crystal & space group & theory & result \\
\hline
InSbS$_{4}$ & P2/m, #10 & r²SCAN+rVV10 & cell volume 138.1 Å³; number of atoms in the cell 6 \\
LiYb2IrO6 & P21/c & r2SCAN meta-GGA & unit cell volume 220.8 Å³; number of formula units Z 2; volume per atom 11.04 Å³ \\
LiCu$_{3}$Se$_{3}$ & R$\bar{3}$, #148 & r²SCAN+rVV10 & unit cell volume (hexagonal axes, Z = 6) 756.8 Å³ \\
CaRhSi$_{5}$ & P4/mmm, #123 & HSE06 hybrid DFT & unit cell volume 115.7 Å³; number of atoms in the cell 7 \\
RbRhF5 & Imma & r2SCAN meta-GGA & conventional cell volume (Z = 4) 482.7 Å³ \\
GaB$_{3}$N$_{2}$P$_{2}$ & Cm, #8 & PBE+D3(BJ) & cell volume V 191.6 Å³; number of formula units Z 2 \\
TlGeTaO$_{5}$ & Pna2$_{1}$, #33 & r2SCAN meta-GGA & volume of the unit cell 1006 Å³; number of atoms in the cell 64 \\
calcium zirconate & I4/mcm, #140 & r2SCAN meta-GGA & cell volume V (Z = 4) 264.4 Å³ \\
Na$_{2}$(BH$_{4}$)Br & R3m, #160 & r2SCAN meta-GGA & conventional cell volume (hexagonal axes) 320.2 Å³; number of atoms in the cell 24 \\
antimony phosphate & Cmcm, #63 & MACE-MPA-0 (machine-learned potential) & unit-cell volume 360.3 Å³; number of atoms in the cell 24; volume per atom 15.01 Å³ \\
Bi$_{6}$SbO$_{12}$ & R$\bar{3}$, #148 & r2SCAN meta-GGA & unit cell volume (hexagonal axes, Z = 3) 869.8 Å³ \\
PtPdGeSi & Pmn2$_{1}$, #31 & r2SCAN meta-GGA & unit cell volume 125.2 Å³; number of atoms in the cell 8; volume per atom 15.64 Å³ \\
PbGe$_{2}$Si$_{5}$ & Cm, #8 & vdW-DF3-opt2 & cell volume (Z = 2) 367.5 Å³ \\
NdB & Cmcm & rev-vdW-DF2 & conventional cell volume (Z = 4) 161.3 Å³; volume per atom 20.16 Å³ \\
Fr$_{2}$TlVF$_{6}$ & R$\bar{3}$m, #166 & r²SCAN+U & volume of the unit cell (hexagonal axes) 605.1 Å³; number of formula units Z 3 \\
InAg$_{3}$ & Fm$\bar{3}$m, #225 & DFT (PBEsol) & unit cell volume (16 atoms) 285.1 Å³ \\
Sc$_{4}$PtAu$_{2}$Ga & R$\bar{3}$m, #166 & HSE06 hybrid DFT & unit cell volume (hexagonal axes) 455.1 Å³; number of atoms in the cell 24 \\
ordered Ga$_{0.5}$Al$_{0.5}$N & P3m1, #156 & PET-OMat-S (machine-learned potential) & volume of the conventional unit cell 44.74 Å³; number of atoms in the cell 4 \\
YCuSe$_{2}$ & P2$_{1}$/c, #14 & r²SCAN+D4 & volume of the conventional unit cell (Z = 4) 334.1 Å³ \\
NaCl-type mercury sulfide & - & HISS & volume of the conventional unit cell 165.2 Å³; number of formula units Z 4; volume per atom 20.65 Å³ \\
Bi1 K1 Rb2 & F-43m, #216 & PBE+D3 & cell volume V (Z = 4) 700.7 Å³; volume per atom 43.79 Å³ \\
CaCdF$_{4}$ & P4/mmm, #123 & r²SCAN+rVV10 & cell volume (6 atoms) 78.42 Å³; volume per atom 13.07 Å³ \\
AgLuZn & P$\bar{6}$2m, #189 & HSE06 hybrid DFT & volume of the conventional unit cell 182.0 Å³; number of atoms in the cell 9 \\
hexagonal gallium telluride & - & r²SCAN+rVV10 & cell volume V 243.4 Å³; number of atoms in the cell 8; volume per atom 30.43 Å³ \\